DFT results

Ra2CmMoO6 (I4/mmm)
functional: r²SCAN+U
unit cell volume: 319.8 Å³
number of atoms in the cell: 20
volume per atom: 15.99 Å³

Lu2CoMoO6 (P2_1/m)
functional: r²SCAN+U
unit-cell volume (Z = 2): 230.2 Å³

CrTiO4 (I4_1/amd)
functional: r²SCAN+U
unit cell volume (24 atoms): 213.6 Å³
volume per atom: 8.900 Å³

BaZrS3 (C2/m)
functional: DFT (r2SCAN)
unit cell volume (Z = 4): 523.3 Å³

LaRhPtAl5 (Imm2)
functional: DFT (r2SCAN)
volume of the unit cell: 296.2 Å³
number of atoms in the cell: 16

LaNiO3 (R-3c)
functional: DFT (r2SCAN)
unit-cell volume (hexagonal axes): 337.8 Å³
number of atoms in the cell: 30
volume per atom: 11.26 Å³

AlB3P2Sb2 (Cmm2)
functional: DFT (r2SCAN)
unit cell volume (Z = 2): 272.8 Å³

hexagonal WC (P-6m2)
functional: PET-OMATPES (a learned potential that was trained on r²SCAN), at its own relaxed structure and not DFT's
volume of the conventional unit cell (2 atoms): 20.92 Å³